Computed values

tantalum pentachloride (TaCl₅) (space group C2/m) by r²SCAN+rVV10 → n(Ta 5d) per atom summed over filled states 3.3, n(Cl 3p) per atom summed over filled states 5.3, centroid of the occupied Cl 3p PDOS (E_VBM = 0) -1.81 eV
TaScBa₂S₆ (space group P2₁/c), hole transport by r²SCAN + spin-orbit coupling (remark: The undoped crystal's own electrons and holes change the coefficient by 10 μV/K or more up to 10¹⁹ per cm³ at 900 K, and the second set's often at heavier doping and lower temperature too. Those values, of which some even have their sign reversed, hang on the gap, and on giving electrons and holes the same relaxation time. r2SCAN usually makes a gap too narrow. HSE06 gives these bands a gap of 1.47 eV) → S (900 K, doping 1e+18 cm⁻³) -20 uV/K, S (900 K, doping 1e+19 cm⁻³) 583 uV/K, S (900 K, doping 1e+20 cm⁻³) 413 uV/K, S (900 K, doping 1e+21 cm⁻³) 218 uV/K